Task: estimate the r²SCAN result for Na2SiH6 (Fm-3m).
Answer: total magnetization per formula unit 0.00 Bohr magnetons

Task: estimate the r2SCAN+rVV10 result for Ca3MoO6 (P21/c).
Answer: net moment 0.00 μB/formula unit

Task: estimate the r2SCAN+rVV10 result for Lu2TeO6 (P21/c).
Answer: magnetic moment 0.00 μB per formula unit

Q: What does r²SCAN give for LiPHF5 (P1)?
A: The total magnetization per formula unit is 0.00 Bohr magnetons.

Q: What does r2SCAN+D4 give for aluminum vanadium oxide (Al4V2O11) (P321)?
A: The total spin moment is 0.00 μB/formula unit.

Task: estimate the r2SCAN+rVV10 result for Li6Ca5In4Br20 (P-3).
Answer: net moment per formula unit 0.00 μB

Task: estimate the r²SCAN result for KTaSb2O6 (Pa-3).
Answer: total spin moment 0.00 μB per formula unit

Task: estimate the r²SCAN result for CrSiAsO (P4/nmm).
Answer: net magnetic moment 0.00 μB per formula unit

Task: estimate the r2SCAN+rVV10 result for barium strontium calcium oxide (BaSr3CaO5) (I4mm).
Answer: total spin moment 0.00 μB per formula unit

Task: estimate the r²SCAN result for magnesium nickel manganese oxide (Mg2NiMn3O8) (P-1).
Answer: total spin moment 1.00 μB per formula unit

Task: estimate the r²SCAN result for calcium chromium silicide (CaCrSi) (P4/nmm).
Answer: magnetic moment 0.00 μB/formula unit

Task: estimate the r²SCAN result for the K-Na-Sr-Sn compound KNaSr3Sn2 (R3m).
Answer: net moment 0.00 μB/formula unit

Q: What does r²SCAN give for the Hf-Ti-Ga compound HfTi2Ga (P-3m1)?
A: The net moment is 0.00 μB/formula unit.

Task: estimate the r²SCAN result for RuOF2 (P6/mmm).
Answer: net magnetic moment 0.00 μB per formula unit

Q: What does LDA give for RuCo3GeSi3 (R3) (remark: doubtful: the smearing may have much effect on the result)?
A: The net magnetic moment is 0.00 μB per formula unit.

Task: estimate the r²SCAN result for the Tc-Ru compound TcRu (P-6m2).
Answer: magnetic moment 0.00 μB/formula unit